First-principles data

With DFT (r2SCAN), we obtain for Rh5Ir7 (C2/m) an interband ε2 (0.5 eV) of 168, an interband ε2 (0.75 eV) of 100, an interband ε2 (1 eV) of 83, an interband ε2 (1.25 eV) of 76, an interband ε2 (1.5 eV) of 63 and an interband ε2 (2 eV) of 32.